{"compound": "Y3InS6", "space_group": "Pnnm", "system": "at 300 K", "method": "DFT-r2SCAN", "median speed of the phonons responsible for heat conduction along the hardest heat-flow direction [km/s]": 1.8, "median τph (heat carriers, lowest-κ direction) [ps]": 6.5}
{"compound": "nickel palladium telluride NiPdTe", "space_group": "Pnma, No. 62", "method": "DFT-r2SCAN", "shear modulus [GPa]": 40.8, "modulus of elasticity [GPa]": 111, "Poisson's coefficient ν": 0.36, "ρ [g/cm³]": 9.75, "bulk modulus under hydrostatic loading [GPa]": 129, "universal anisotropy index A^U": 0.29}
{"compound": "I-42d CdSnP2(100) on Fm-3m PbS(100)", "method": "r2SCAN+rVV10", "work of separation [J/m²]": 0.42, "shortest film–substrate distance [Å]": 2.13, "potential step due to the interface dipole [eV]": 0.89}
{"compound": "Y-Cu-In compound Y₃Cu₂In₃", "space_group": "P6̄2m, No. 189", "method": "DFT-r2SCAN", "plasma frequency ωp [eV]": 4.17, "√⟨v_F²⟩ [×10⁵ m/s]": 5.45, "product of electrical resistivity ρ and carrier mean free path λ [×10⁻¹⁶ Ω m²]": 16.0, "ħω_p,min [eV]": 3.25, "largest principal plasma frequency [eV]": 5.57, "ρλ product along the best axis [×10⁻¹⁶ Ω m²]": 9.10}
{"compound": "Ta-Rh-Zn compound TaRh₂Zn", "space_group": "I4/mmm, No. 139", "system": "point defect Hg(Zn), 1 out of 8", "method": "DFT-r2SCAN", "DOS near EF (about ±0.4 eV) [states/eV per atom]": 0.314}
{"compound": "CaMgAl4", "space_group": "F-43m", "method": "DFT-r2SCAN", "shear modulus [GPa]": 25.8, "modulus of elasticity [GPa]": 68.0, "Poisson's coefficient ν": 0.32, "ρ [g/cm³]": 2.39, "bulk modulus under hydrostatic loading [GPa]": 63.3, "universal anisotropy index A^U": 0.06}
{"compound": "niobium carbide Nb₂C", "space_group": "P3̄m1, No. 164", "system": "(0001) surface, slab: large", "method": "RPBE", "*OH adsorption energy ΔE from RPBE [eV]": -1.69}
{"compound": "hafnium iron nickel silicide HfFeNiSi₂", "space_group": "I4̄m2, No. 119", "system": "(100) surface, slab thickness = 5.5 Å", "method": "HISS", "remark": "doubtful: it includes the strain energy of another functional's geometry", "surface energy per unit area [J/m²]": 1.91}
{"compound": "La2Pd7Al12", "space_group": "P-6", "method": "DFT-r2SCAN", "average Bader charge of La [e]": 1.49, "average Bader charge of Pd [e]": -2.80, "average Bader charge of Al [e]": 1.38}
{"compound": "SnSTe", "space_group": "P2₁/c, No. 14", "method": "HSE06+D3(BJ)", "calculated band gap Eg [eV]": 1.78}
{"compound": "Ni2SiO4", "space_group": "Pnma", "system": "at 600 K", "method": "r2SCAN+U", "median free path ℓ of the phonons that carry heat [nm]": 26, "v_median of heat-carrying phonons [km/s]": 3.9, "median τ of heat-carrying phonons [ps]": 5.5}
{"compound": "HfNi2Si2", "space_group": "I4/mmm", "method": "DFT-r2SCAN", "calculated band gap Eg [eV]": 0.00}
{"compound": "rubidium potassium indium fluoride Rb₂KInF₆", "space_group": "I4/m, No. 87", "method": "r2SCAN shifted to the HSE06 gap", "lowest photon energy with direct absorption coefficient α_dir ≥ 1 μm⁻¹ [eV]": 7.97, "calculated absorption onset energy minus bandgap [eV]": 0.34, "lowest photon energy with direct absorption coefficient α_dir ≥ 10 μm⁻¹ [eV]": 8.40, "direct absorption coefficient at 589 nm [per μm]": 0.00, "ideal solar conversion efficiency of a 0.5 micron thick PV cell without phonon-assisted absorption [%]": 0.0}
{"compound": "Tl4SSe", "space_group": "C2/m", "method": "rVV10", "cell volume per atom [Å^3/atom]": 32.3}
{"compound": "CuSbO₃F", "space_group": "P1̄, No. 2", "method": "r2SCAN+U", "total magnetic moment per atom [μB per atom]": 0.00}
{"compound": "mercury indium chloride HgInCl", "space_group": "I4/mmm, No. 139", "method": "DFT-HSE06", "calculated band gap including spin-orbit coupling [eV]": 0.00}
{"compound": "Ba2Au6Si3", "space_group": "P-62m", "method": "DFT-r2SCAN", "average Bader charge of Ba [e]": 1.34, "average Bader charge of Au [e]": -0.68, "average Bader charge of Si [e]": 0.47}
{"compound": "Be₂Ge₂AsP₃ (100) surface", "space_group": "C2, No. 5", "system": "terminated by half a layer of P over BeGe", "method": "DFT-r2SCAN", "lowest empty surface level below the bottom of the conduction band [eV]": 0.44, "azimuthally averaged tensile surface stress [N/m]": 0.8}
{"compound": "LiLuPtSn", "space_group": "F-43m", "method": "MACE-MPA-0 (machine-learned potential)", "remark": "without LO-TO splitting", "maximum zone-center phonon frequency (no LO-TO splitting) [1/cm]": 395}
{"compound": "sodium zinc scandium fluoride Na₂Zn₃ScF₁₂", "space_group": "R3̄m, No. 166", "method": "DFT-r2SCAN", "cell volume per atom [Å^3/atom]": 15.9}
{"compound": "WMoTeSeS2", "space_group": "P3m1", "method": "r2SCAN+rVV10", "first moment of the normalized tungsten partial phonon density of states [1/cm]": 157, "first moment of the normalized molybdenum partial phonon density of states [1/cm]": 229, "first moment of the normalized tellurium partial phonon density of states [1/cm]": 155, "first moment of the normalized selenium partial phonon density of states [1/cm]": 192, "first moment of the normalized sulfur partial phonon density of states [1/cm]": 312}
{"compound": "cesium indium gallium fluoride Cs₂InGaF₆", "space_group": "Fm3̄m, No. 225", "method": "DFT-HSE06", "calculated minimum vertical gap between the valence and conduction bands [eV]": 5.20, "calculated band gap including spin-orbit coupling [eV]": 4.81}
{"compound": "HgSnS2", "space_group": "Amm2", "method": "MACE-MPA-0 (machine-learned potential)", "remark": "doubtful: it includes the strain energy of another functional's geometry", "enthalpy of formation [eV/atom]": -0.14}
{"compound": "Ca-W-Ru-Os compound CaW₄Ru₄₅Os₆", "space_group": "P6̄m2, No. 187", "method": "DFT-r2SCAN", "E_surf for the lowest-energy termination of the most easily formed face [J/m²]": 1.25}
{"compound": "nickel titanium tantalum oxide NiTiTaO₆", "space_group": "P4₂nm, No. 102", "method": "r2SCAN+U and HSE06", "electronic part of the relative permittivity (εel)": 6.16, "phonon contribution to the static permittivity": 24.7, "optical index n": 2.48, "refractive index anisotropy (Δn)": 0.373, "sub-bandgap reflectance": 0.181, "αe [Å³ per formula unit]": 14.4}
{"compound": "mercury zinc antimonide HgZn₂Sb₃", "space_group": "P2₁/c, No. 14", "method": "DFT-HSE06", "calculated minimum vertical gap between the valence and conduction bands [eV]": 0.27}
{"compound": "scandium gold carbide Sc₂AuC", "space_group": "P6₃/mmc, No. 194", "method": "DFT-r2SCAN", "interband part of Im ε(ω) at a photon energy of 0.5 eV": 53, "interband part of Im ε(ω) at a photon energy of 0.75 eV": 34, "interband part of Im ε(ω) at a photon energy of 1 eV": 9.9, "interband part of Im ε(ω) at a photon energy of 1.25 eV": 3.9, "interband part of Im ε(ω) at a photon energy of 1.5 eV": 3.9, "interband part of Im ε(ω) at a photon energy of 2 eV": 18}
{"compound": "film of W (110) (Im3̄m) on ScPtSb (110) (F4̄3m)", "method": "r2SCAN+rVV10", "shortest film–substrate distance [Å]": 2.68, "potential step due to the interface dipole [eV]": 1.12}
{"compound": "yttrium platinum antimonide Y₅Pt₂Sb", "space_group": "I4/mcm, No. 140", "system": "(110) surface, terminated by Y₂Sb₂ over 2 Y", "method": "DFT-r2SCAN", "workfunction [eV]": 3.12}
{"compound": "potassium sodium beryllium oxide K₂Na₄Be₂O₅", "space_group": "P4₂/mnm, No. 136", "system": "point defect Li(Be), in the growth regime where the defect forms most readily", "method": "r2SCAN with HSE06 band edges", "remark": "further charges may be stable", "formation energy at the VBM for charge state +1 [eV]": 1.29, "formation energy at the VBM for charge state 0 [eV]": 0.44, "formation energy at the VBM for charge state -1 [eV]": 2.27}
{"compound": "barium titanium oxide Ba₂Ti₃O₈", "space_group": "C2/m, No. 12", "system": "point defect Nb(Ti)", "method": "the study of a defect in HSE06 (with r2SCAN's lattice and size correction)", "donor level below the CBM (HSE06) [eV]": 0.81, "EA − E_VBM of the defect (HSE06) [eV]": 4.17, "deepest defect transition level measured from the nearer of the VBM and CBM (HSE06) [eV]": 0.81}
{"compound": "Cr-Fe-Al compound CrFe₂Al", "space_group": "P4/mmm, No. 123", "system": "point defect Ti(Cr), 1 out of 8", "method": "MACE-MPA-0 (machine-learned potential)", "energy of substitution [eV]": -0.99}